Crystal  Space group  Method  Result
monoclinic silicon monotelluride (SiTe)  Cm, No. 8  r²SCAN+rVV10  unit cell volume 245.9 Å³; number of formula units Z 4
CaRhCoP2  I-4m2  MACE-MPA-0 (machine-learned potential)  volume of the conventional unit cell 148.8 Å³; number of atoms in the cell 10; volume per atom 14.88 Å³
orthorhombic Cs2CdS2  Ibam, No. 72  r²SCAN+rVV10  cell volume (20 atoms) 684.6 Å³
VWAsP  Pmn21  DFT (r2SCAN)  unit cell volume (8 atoms) 119.2 Å³
orthorhombic Ti3TaNb2GeSi2  Amm2, No. 38  PET-MAD-S 1.6 (machine-learned potential)  unit cell volume 287.9 Å³; number of formula units Z 2
tetragonal Ge2Si  I4/mmm, No. 139  PET-MAD-S 1.6 (machine-learned potential)  cell volume V (6 atoms) 108.7 Å³; volume per atom 18.11 Å³
monoclinic Sb4Se4I3Cl  Cm, No. 8  MACE-MPA-0+D3(BJ) (machine-learned potential)  unit cell volume 742.4 Å³; number of formula units Z 2; volume per atom 30.93 Å³
Ag2F9  P2/m  DFT (PBE)  unit cell volume 192.4 Å³; number of formula units Z 1